Compound; Space group; Theory; Result
BiGaInP; P3m1; DFT (r2SCAN); lowest optical phonon frequency at Γ (imaginary shown as negative) 38.13 cm⁻¹
Mn2O8Sr3Yb; Amm2; r2SCAN+U; "magnetisation μ_0M 0.39 T; spin polarization at the Fermi level 100 %"